Calculated properties

DFT (PBE) run on Ni2CoGa in I4/mmm finished: net moment = 2.0 μB per formula unit
r2SCAN+rVV10 run on Al₃Ga₂Ge₃Te₄ in P-3m1 finished: net magnetic moment per formula unit = 0.00 μB
r2SCANh run on MgLiP in P-43m finished: magnetic moment = 0.00 μB/formula unit
r2SCAN+rVV10 run on SnThTe in I4/mmm finished: magnetic moment per formula unit = 0.00 μB
DFT (r2SCAN) run on MnRuAs4 in P2/m finished: net moment per formula unit = 0.00 μB
DFT (r2SCAN) run on RuSe₂O₆ in P-1 (remark: the magnetic order is undecided) finished: total magnetic moment per formula unit = 0.00 μB
DFT (r2SCAN) run on InCsO₂ in P6₃/mmc finished: total spin moment = 0.00 μB/formula unit
DFT (r2SCAN) run on VSnCuS₄ in Imma finished: total spin moment = 0.00 μB/formula unit
HISS run on MnCu4ZnGa2 in P4/mmm (remark: another spin order may be lower) finished: magnetic moment per formula unit = 4.19 μB
DFT (r2SCAN) run on TaMoC in C2/m finished: total magnetic moment = 0.00 μB/formula unit
r2SCAN+rVV10 run on RbTa3Te3 in P21/m finished: magnetic moment = 0.00 μB/formula unit
DFT (r2SCAN) run on In2Cr6Se5S7 in Imm2 finished: net moment per formula unit = 18.0 μB
DFT (r2SCAN) run on Na4TiCrO6 in C2/c (remark: another spin order may be lower) finished: net moment = 2.00 μB/formula unit
hybrid DFT (HSE06) run on caesium zirconate (Cs₂ZrO₃) in Cmcm finished: net magnetic moment = 0.00 μB per formula unit
DFT (r2SCAN) run on Pd3Ag in Imm2 finished: net magnetic moment = 0.67 μB per formula unit
DFT (r2SCAN) run on W₂Hf₃Si₃B in P6₃/mcm finished: net magnetic moment = 0.00 μB per formula unit
DFT (PBEsol) run on L12 Pt₃V finished: net magnetic moment = 1.24 μB/formula unit
r2SCAN+U run on double perovskite OsCrCa₂O₆ finished: magnetic moment = 0.00 μB per formula unit
DFT (r2SCAN) run on In₂Au₂SrNa in Pmn2₁ finished: total spin moment = 0.00 μB/formula unit
r2SCAN+U run on HgCoC₂O₆ in R-3 finished: total spin moment = 0.00 μB/formula unit
DFT (r2SCAN) run on rhombohedral B4C in R-3m finished: net moment = 0.00 μB per formula unit
DFT (PBEsol) run on InVMnB₂ in C2/m finished: net moment = 0.37 μB/formula unit
DFT (r2SCAN) run on CuCr5S8 in I-4m2 finished: magnetic moment per formula unit = 15.00 μB
DFT (r2SCAN) run on PbFe in Cmmm (remark: another spin order may be lower) finished: total spin moment = 2.70 μB/formula unit